Q: What does revTPSS give for PdAl2 (Fm-3m)?
A: The atomic volume is 17 Å3/atom.

Q: What does r²SCAN give for rhombohedral samarium oxyfluoride (SmOF) (R-3m, rhombohedral)?
A: The phonon free energy at 50 K is 52 meV/atom, the phonon free energy at 100 K is 50 meV/atom, the phonon free energy at 200 K is 39 meV/atom, the phonon free energy at 298 K is 20 meV/atom, the phonon free energy at 600 K is -80 meV/atom and the phonon free energy at 1000 K is -269 meV/atom.

Q: What does r2SCAN + spin-orbit coupling give for holes in Ca2Ga2Se2S3 (P-3m1)?
A: The Seebeck coefficient at 600 K and a carrier concentration of 1e+18 cm⁻³ is 633 uV/K, the Seebeck coefficient at 600 K and a carrier concentration of 1e+19 cm⁻³ is 435 uV/K, the Seebeck coefficient at 600 K and a carrier concentration of 1e+20 cm⁻³ is 244 uV/K and the Seebeck coefficient at 600 K and a carrier concentration of 1e+21 cm⁻³ is 71 uV/K.

Q: What does HSE give for tetragonal LaMn₂O₇Sr₂ (I4mm, tetragonal)?
A: The computed bandgap E_g for a single spin orientation is 3.97 eV.

Q: What does r2SCAN+rVV10 give for monoclinic sodium yttrium bromide (Na₃YBr₆) (P2₁/c, monoclinic)?
A: The G is 10.2 GPa, the Young's modulus E is 26.3 GPa, the Poisson ratio is 0.29, the mass per unit volume is 3.70 g/cm³, the bulk modulus B is 20.9 GPa and the Ranganathan–Ostoja-Starzewski anisotropy index is 0.43.

Q: What does r²SCAN give for orthorhombic CaGa₄O₇ (Pmn2₁, orthorhombic)?
A: The electron occupation of the 4s subshell per gallium atom is 0.5, the occupied Ga 4s band centre relative to the VBM is -5.10 eV, the electron occupation of the 4p subshell per gallium atom is 0.8, the occupied Ga 4p band centre relative to the VBM is -2.97 eV, the electron occupation of the 2p subshell per oxygen atom is 5.0 and the occupied O 2p band centre relative to the VBM is -1.83 eV.

Task: estimate the HSE result for tetragonal Al₅CoLa (P4/mmm, tetragonal) (at 3 GPa).
Answer: density of states within about 0.2 eV of the Fermi energy 0.209 states/eV per atom

Q: What does r2SCAN+rVV10 give for triclinic C₁₀H₈ClN₃O₄ (P-1, triclinic)?
A: The valence-band separation E_v1 − E_v2 is 0.07 eV.